Calculated properties

compound  symmetry  system  method  longest distance from F to its first shell of neighbours [Å]  mean transverse strain [%]
orthorhombic Ag5PO4F2  Amm2  -1.5% uniaxial strain along [100]  HSE06 hybrid DFT  2.615  0.765